- Ta₄VRu₃ (P4/mmm, tetragonal): DFT-r2SCAN states at Fermi level with spin-orbit coupling 0.50 per eV per atom, cohesive energy with spin-orbit coupling 7.03 eV/atom
- Zn₄SeTe₃ (P3m1, trigonal): DFT-r2SCAN mean electron effective mass 0.14 electron masses
- GaAlP₂ (R3m, rhombohedral): MS2 volume 20.6 Å³ per atom
- LiEu₃O₄ (Pnma, orthorhombic): DFT-r2SCAN elastic constant (C11) 189 GPa, elastic constant (C12) 64.0 GPa, elastic constant (C13) 64.0 GPa, elastic constant (C22) 198 GPa, elastic constant (C23) 44.6 GPa, elastic constant (C33) 167 GPa
- TiAlO₃ (R3̄, rhombohedral), -0.5% biaxial strain in the (0001) plane: DFT-r2SCAN volume 9.5 Å³ per atom
- SrFeCuAs2 (I-4m2): DFT-HSE06 calculated band gap 0.00 eV
- La₁₂Ni₂₃Rh₃₆Ga (P6̄m2, hexagonal): DFT-r2SCAN density 9.76 g/cm³, energy above competing phases 10 meV/atom, cohesive energy 5.28 eV/atom, states at Fermi level 0.91 per eV per atom
- LaYCu₁₀ (Pmmm, orthorhombic): DFT-r2SCAN reflectance (450 nm) 48 %, reflectance (550 nm) 55 %, reflectance (633 nm) 64 %, reflectance (650 nm) 67 %
- CsPbGaCl6 (P312): DFT-r2SCAN volume 35.4 Å³ per atom
- Ba5As2OSe (Cmc21): r2SCAN+rVV10 electron density of states mass 0.43 m_e, effective density of conduction states at 300 K 7.2e+18 per cm³, distance to the next conduction band 0.59 eV, hole mass 0.47 m_e, hole density of states mass 0.63 m_e, effective density of valence states at 300 K 1.2e+19 per cm³
- Mg2C (Fm-3m), +2.25% biaxial strain in the (110) plane, other dimensions held: DFT-HSE06 calculated smallest direct gap 1.929 eV
- TiNiCuIn(100) surface (F4̄3m, cubic), top layer NiCu, then TiIn and, on the other side, top layer TiIn, then NiCu: DFT-r2SCAN mean surface energy 2.02 J/m², mean tensile surface stress averaged over directions 2.8 N/m
- monoclinic wolframite-type copper(II) tungstate(001) surface, 5.0 Å film: DFT-r2SCAN (remark: not the ground state) largest spin moment on one atom 0.681 μB
- Y5Bi4As (I4/mmm): r2SCAN+rVV10 elastic constant (C11) 113 GPa, elastic constant (C12) 57.5 GPa, elastic constant (C13) 19.0 GPa, elastic constant (C33) 153 GPa, elastic constant (C44) 27.5 GPa, elastic constant (C66) 67.5 GPa
- Mg₅Ag₄Ga₄ (I4/m, tetragonal): DFT-r2SCAN field gradient Vzz (Ag) -1.94 ×10²¹ V/m², field gradient's asymmetry (Ag) 0.17, field gradient Vzz (Ga) 3.45 ×10²¹ V/m², field gradient's asymmetry (Ga) 0.29, quadrupole coupling size (Ga) 14.3 MHz, highest NQR line (Ga) 7.23 MHz
- HgZn2S3 (Cmc21): DFT-r2SCAN formation energy -0.72 eV per atom
- Sr₂MgBi₂ (Cmc2₁, orthorhombic), electrons: HSE06 + SOC highest power factor over relaxation time (with a coefficient of at least 100 microvolt per K, 300 K) 3.5 ×10¹⁰ W/(m K² s), highest power factor over relaxation time (with a coefficient of at least 100 microvolt per K, 900 K) 18 ×10¹⁰ W/(m K² s)
- La2HfPt4Si3 (P-4m2): DFT-r2SCAN electrons per atom (filled shells, La 5d) 2.2, band centre from the Fermi level (filled shells, La 5d) -2.76 eV, electrons per atom (filled shells, La 4f) 0.2, band centre from the Fermi level (filled shells, La 4f) -2.30 eV, electrons per atom (filled shells, Hf 5d) 3.0, band centre from the Fermi level (filled shells, Hf 5d) -2.96 eV
- Sc₄Rh₂Pd₃ (P3̄m1, trigonal): DFT-r2SCAN absorption of a small sphere in water (400 to 700 nm) 20 μm²/μm³, absorption of a small sphere in water (700 to 1350 nm) 5.8 μm²/μm³
- PrPt (Pnma, orthorhombic): PET-OMat (a learned potential that was trained on PBE), at its own relaxed structure and not DFT's formation energy -1.09 eV per atom [observed: PrPt (Cmcm): formation enthalpy -206.9 kJ/mol (298 K, high temperature calorimetry)]
- MoCrGaC (P6₃mc, hexagonal): DFT-r2SCAN interband ε2 (3 eV) 17, interband ε2 (5 eV) 13
- SmNpN₂Te (P2₁/m, monoclinic): DFT-r2SCAN (remark: 4f levels left out) energy above hull 0.0 meV/atom, density 8.49 g/cm³, net moment without 4f moments 2 μB per formula unit
- KPb2UCl8 (P2/m): DFT-HSE06 calculated band gap 2.12 eV
- LuH₂Br (R3̄m, rhombohedral), sheet, 2 layers: r2SCAN+D3(BJ) calculated smallest direct gap 2.196 eV